PBE0 predicts that a silicon substitutional on hafnium paired with a silicon substitutional on hafnium in ordered Hf0.5Zr0.5O2 (space group Pc) (ordered alloy) (remark: some electrons of Si_Hf–Si_Hf(-2) may be the host's own) has a transition level above valence band (0/-2) of 5.19 eV.